First-principles data

According to DFT (r2SCAN), the (130) surface of hafnium nickel carbide (Hf3NiC) (Cmcm, orthorhombic) (slab: large) has a r²SCAN adsorption energy of H of -1.229 eV.

At the DFT (r2SCAN) level, strontium calcium zinc phosphide (SrCaZnP2) (Cmc2_1, orthorhombic) shows a phonon cut-off frequency ν_max of 349 cm-1, a highest zone-center longitudinal optical phonon frequency of 349 cm-1, a mean phonon frequency of 179 cm-1, a first-moment Debye temperature of 343 K, a largest gap in the phonon spectrum of 0 cm-1 and a zero-point energy correction of 33.2 meV atom⁻¹.

At the DFT (PBEsol) level, calcium magnesium zinc oxide (Ca4MgZnO6) (C2/m, monoclinic) shows an electron effective mass of 0.40 m_0.

According to r2SCAN0, Mg8Sc15IrO32 (R-3m) has a net spin moment of 0.0 Bohr magnetons per atom.